First-principles data

formula; symmetry; theory; result
CuPt-ordered In0.5Ga0.5Sb; R3m, #160; r²SCAN+rVV10; "energy above the convex hull 24 meV per atom; atomization energy per atom 3.00 eV/atom; total density of states (TDOS) at EF 0.003 per eV per atom; unenhanced Sommerfeld coefficient γ 0.014 mJ/(mol K²); ρ 5.63 g/cm3; E_form (SOC) -0.181 eV/atom"
Cu15Ge4; I-43d, #220; DFT (r2SCAN); "energy above the convex hull 15 meV per atom; atomization energy per atom 3.88 eV/atom; total density of states (TDOS) at EF 0.19 per eV per atom; unenhanced Sommerfeld coefficient γ 8.6 mJ/(mol K²); ρ 8.84 g/cm3"
Y2Ir3Ge5; Ibam, #72; DFT (r2SCAN); "energy above the convex hull 0.0 meV per atom; atomization energy per atom 5.68 eV/atom; total density of states (TDOS) at EF 0.34 per eV per atom; unenhanced Sommerfeld coefficient γ 8.1 mJ/(mol K²); ρ 10.35 g/cm3; E_form (SOC) -0.770 eV/atom"
Hf3MoB4; Pm, #6; DFT (r2SCAN); "energy above the convex hull 62 meV per atom; atomization energy per atom 6.96 eV/atom; total density of states (TDOS) at EF 0.34 per eV per atom; unenhanced Sommerfeld coefficient γ 6.40 mJ/(mol K²); ρ 11.54 g/cm3; E_form (SOC) -0.775 eV/atom"
Nb2V2W3; C2/m; DFT (r2SCAN); "energy above the convex hull 68 meV per atom; atomization energy per atom 6.60 eV/atom; total density of states (TDOS) at EF 0.77 per eV per atom; unenhanced Sommerfeld coefficient γ 12.67 mJ/(mol K²); ρ 12.64 g/cm3; E_form (SOC) -0.003 eV/atom"
SrAlAs; Pnma, #62; r²SCAN+rVV10; "energy above the convex hull 62 meV per atom; atomization energy per atom 3.85 eV/atom; total density of states (TDOS) at EF 0.07 per eV per atom; unenhanced Sommerfeld coefficient γ 0.51 mJ/(mol K²); ρ 4.04 g/cm3"
Sr5Sn4; C2/m; DFT (r2SCAN); "energy above the convex hull 24 meV per atom; atomization energy per atom 3.20 eV/atom; total density of states (TDOS) at EF 0.27 per eV per atom; unenhanced Sommerfeld coefficient γ 5.76 mJ/(mol K²); ρ 4.68 g/cm3; E_form (SOC) -0.758 eV/atom"
Ag2AuTe2; C2/m, #12; r²SCAN+rVV10; "energy above the convex hull 84 meV per atom; atomization energy per atom 3.03 eV/atom; total density of states (TDOS) at EF 0.30 per eV per atom; unenhanced Sommerfeld coefficient γ 3.55 mJ/(mol K²); ρ 9.22 g/cm3; E_form (SOC) 0.015 eV/atom"
Ca2Au15Sb2; R-3m, #166; DFT (r2SCAN); "energy above the convex hull 40 meV per atom; atomization energy per atom 3.45 eV/atom; total density of states (TDOS) at EF 0.29 per eV per atom; unenhanced Sommerfeld coefficient γ 12.9 mJ/(mol K²); ρ 14.09 g/cm3; E_form (SOC) -0.259 eV/atom"
Cu2Au7Ga2; C2/m, #12; DFT (r2SCAN); "energy above the convex hull 85 meV per atom; atomization energy per atom 3.43 eV/atom; total density of states (TDOS) at EF 0.32 per eV per atom; unenhanced Sommerfeld coefficient γ 8.4 mJ/(mol K²); ρ 14.84 g/cm3; E_form (SOC) -0.028 eV/atom"
PbTh2N2; I4/mmm; DFT (r2SCAN); "energy above the convex hull 0.0 meV per atom; atomization energy per atom 6.41 eV/atom; total density of states (TDOS) at EF 0.32 per eV per atom; unenhanced Sommerfeld coefficient γ 3.80 mJ/(mol K²); ρ 9.65 g/cm3; E_form (SOC) -1.592 eV/atom"
Mg3PdIn2; Cmmm; DFT (r2SCAN); "energy above the convex hull 38 meV per atom; atomization energy per atom 2.66 eV/atom; total density of states (TDOS) at EF 0.29 per eV per atom; unenhanced Sommerfeld coefficient γ 4.14 mJ/(mol K²); ρ 5.62 g/cm3"
ScHfFeRu; P4mm; DFT (r2SCAN); "energy above the convex hull 132 meV per atom; atomization energy per atom 5.71 eV/atom; total density of states (TDOS) at EF 0.79 per eV per atom; unenhanced Sommerfeld coefficient γ 7.40 mJ/(mol K²); ρ 9.61 g/cm3; E_form (SOC) -0.379 eV/atom"
Sr2LaIrO6; R-3; DFT (r2SCAN); "energy above the convex hull 40 meV per atom; atomization energy per atom 5.67 eV/atom; total density of states (TDOS) at EF 0.17 per eV per atom; unenhanced Sommerfeld coefficient γ 4.0 mJ/(mol K²); ρ 6.75 g/cm3; E_form (SOC) -2.514 eV/atom"
LaMg6Ag4; P-6m2, #187; DFT (r2SCAN); "energy above the convex hull 21 meV per atom; atomization energy per atom 2.53 eV/atom; total density of states (TDOS) at EF 0.51 per eV per atom; unenhanced Sommerfeld coefficient γ 13.3 mJ/(mol K²); ρ 5.00 g/cm3"
Pd9ZnAl2; P4/mmm; DFT (r2SCAN); "energy above the convex hull 55 meV per atom; atomization energy per atom 4.30 eV/atom; total density of states (TDOS) at EF 0.82 per eV per atom; unenhanced Sommerfeld coefficient γ 23.3 mJ/(mol K²); ρ 10.27 g/cm3"
Co4ZnAl5; P4/mmm; DFT (r2SCAN); "energy above the convex hull 37 meV per atom; atomization energy per atom 4.25 eV/atom; total density of states (TDOS) at EF 0.23 per eV per atom; unenhanced Sommerfeld coefficient γ 5.4 mJ/(mol K²); ρ 6.01 g/cm3"
Ba8In2Sn; C2/m, #12; DFT (r2SCAN); "energy above the convex hull 23 meV per atom; atomization energy per atom 2.66 eV/atom; total density of states (TDOS) at EF 0.36 per eV per atom; unenhanced Sommerfeld coefficient γ 9.3 mJ/(mol K²); ρ 4.65 g/cm3; E_form (SOC) -0.444 eV/atom"
La2Pd4BiSb3; P-4m2, #115; DFT (r2SCAN); "energy above the convex hull 15 meV per atom; atomization energy per atom 4.32 eV/atom; total density of states (TDOS) at EF 0.44 per eV per atom; unenhanced Sommerfeld coefficient γ 10.3 mJ/(mol K²); ρ 9.05 g/cm3; E_form (SOC) -0.888 eV/atom"
BaPdPtSn2; I-4m2; DFT (r2SCAN); "energy above the convex hull 68 meV per atom; atomization energy per atom 4.43 eV/atom; total density of states (TDOS) at EF 0.58 per eV per atom; unenhanced Sommerfeld coefficient γ 6.85 mJ/(mol K²); ρ 8.84 g/cm3; E_form (SOC) -0.743 eV/atom"
Y2NiC4; Ibam, #72; DFT (r2SCAN); "energy above the convex hull 53 meV per atom; atomization energy per atom 6.57 eV/atom; total density of states (TDOS) at EF 0.20 per eV per atom; unenhanced Sommerfeld coefficient γ 3.29 mJ/(mol K²); ρ 5.20 g/cm3"
CsHgF5; Imma, #74; DFT (r2SCAN); "energy above the convex hull 8 meV per atom; atomization energy per atom 2.47 eV/atom; total density of states (TDOS) at EF 0.42 per eV per atom; unenhanced Sommerfeld coefficient γ 6.86 mJ/(mol K²); ρ 4.91 g/cm3; E_form (SOC) -1.696 eV/atom"
Rb6I2BrCl2; C2/m, #12; r²SCAN+rVV10; "energy above the convex hull 45 meV per atom; atomization energy per atom 2.86 eV/atom; total density of states (TDOS) at EF 0.05 per eV per atom; unenhanced Sommerfeld coefficient γ 1.3 mJ/(mol K²); ρ 3.04 g/cm3; E_form (SOC) -1.762 eV/atom"
Ti2FeNi9; P4/mmm; DFT (r2SCAN); "energy above the convex hull 22 meV per atom; atomization energy per atom 4.99 eV/atom; total density of states (TDOS) at EF 0.35 per eV per atom; unenhanced Sommerfeld coefficient γ 10.0 mJ/(mol K²); ρ 8.38 g/cm3"